DFT results

DFT (r2SCAN) run on Hf₆ON₂ (P3̄1m) finished: 400–700 nm absorption cross section per volume of a sphere in water in the small-particle limit = 15 μm²/μm³, 700–1350 nm absorption cross section per volume of a sphere in water in the small-particle limit = 8.5 μm²/μm³
DFT (r2SCAN) run on BaPdSn6 (P4/mmm) finished: free-carrier plasma energy without interband screening = 4.31 eV, lowest plasmon energy ħω_pl = 11.97 eV, Q_LSP (−ε′/ε″) at 633 nm = 0.21, solar absorptance at zero transmittance = 35 %, light transmittance τv of a 10 nm layer = 17 %, spectral width of the hyperbolic regime = 0.00 eV
r2SCAN+rVV10 run on In6Te7 (P21/m) finished: average volume per atom = 31 Å3/atom
DFT (r2SCAN) run on TlMo₃Se₃ (P6₃/m) finished: elastic stiffness C11 = 42.0 GPa, elastic stiffness C12 = 22.7 GPa, elastic stiffness C13 = 19.4 GPa, elastic stiffness C33 = 240 GPa, elastic stiffness C44 = 17.4 GPa